First-principles data

At the r2SCAN+rVV10 shifted to the HSE06 gap level, Ta₆YCl₁₈ (space group #148) shows a direct absorption at 589 nm of 1.3 per μm. According to r2SCAN shifted to the HSE06 gap+SOC, PbSe (space group P63/mmc) has a refractive index at 589 nm (across c) of 3.75 and a refractive index at 589 nm (along c) of 5.44. Experiment gives PbSe (Fm-3m) a refractive index of 4.59 (at 3000 nm, average of several specimens, reflection) and a refractive index of 4.59 (at 3000 nm, 298 K, reflection coefficient). At the DFT (r2SCAN) level, PdIrZrMg (space group #216) shows a colour CIELAB (L*) of 70, a colour CIELAB (a*) of 7, a colour CIELAB (b*) of 0.00 and a colour CIELAB (C*) of 7. At the DFT (r2SCAN) level, ZrRhIr2 (space group P4/mmm) shows a states at the Fermi level per eV per atom of its element (Zr 4d) of 0.38, a states at the Fermi level per eV per atom of its element (Rh 4d) of 0.55 and a states at the Fermi level per eV per atom of its element (Ir 5d) of 0.63. According to hybrid DFT (HSE06), DyAg3Ga2 (space group P6/mmm) (on the lattice of DyCu3Ga2) has a calculated band gap of 0.00 eV. At the DFT (r2SCAN) level, AlTi₂HfN (space group #123) shows an absorption of a small sphere in water (400 to 700 nm) of 11 μm²/μm³ and an absorption of a small sphere in water (700 to 1350 nm) of 5.7 μm²/μm³. According to hybrid DFT (HSE06), Na₂H₂Cl₃F (space group #6) has a density of 1.814 g/cm³, a mean distance to the nearest neighbour of 1.727 Å, a mean distance from F to its nearest neighbour of 0.990 Å and a mean distance from Cl to its nearest neighbour of 1.649 Å. According to DFT (r2SCAN), Ag₂SbTe (space group #38) has a calculated band gap with spin-orbit coupling of 0.00 eV. According to r2SCAN+rVV10, amorphous Si₂₀Al₁₈.₅O₄₉.₂N₁₂.₃ (remark: a learned potential made the glass) has a density of 2.79 g/cm³. According to DFT (r2SCAN), a defect pair of a Si atom occupying a Ga lattice site and a Mg atom occupying a Ga lattice site in β-Ga₂O₃ has a transition level above valence band (+1/0) of -0.08 eV. According to DFT (r2SCAN), BiRhCa₄ (space group #15) has a formation energy of -0.61 eV per atom. At the r2SCAN+rVV10 level, SrSb₆S₈I₄ (space group #2) shows a band centre from the valence band top (filled shells, I 5p) of -1.38 eV.